With r2SCAN, we obtain for NbMnRh14 (P4/mmm, no. 123) a unit-cell volume of 223.2 Å³, a number of atoms in the cell of 16 and a volume per atom of 13.95 Å³.
With PBEsol, we obtain for ZnBi2O6 (C2/m, no. 12) a cell volume of 240.5 Å³ and a number of atoms in the cell of 18.
With HSE06, we obtain for Mg2LaCdP3 (P63/mmc) a unit cell volume of 334.7 Å³, a number of atoms in the cell of 14 and a volume per atom of 23.91 Å³.
With HSE06, we obtain for KLiTlAs (R3m, no. 160) a unit cell volume (hexagonal axes) of 344.5 Å³ and a number of atoms in the cell of 12.
With r²SCAN+rVV10, we obtain for MgCdPb2O4 (P4mm) a unit cell volume (8 atoms) of 127.6 Å³.
Calculations on Rh3Si2 (C2/m) with MACE-MPA-0 (machine-learned potential) yield a unit-cell volume (Z = 2) of 141.1 Å³.
With HSE06, we obtain for AcHCl2 (P6_3/mmc, no. 194) a volume of the unit cell of 219.8 Å³, a number of atoms in the cell of 8 and a volume per atom of 27.47 Å³.
With r2SCAN, we obtain for Ba3Sn3Bi4 (R3m, no. 160) a unit cell volume (hexagonal axes) of 1340 Å³, a number of atoms in the cell of 30 and a volume per atom of 44.68 Å³.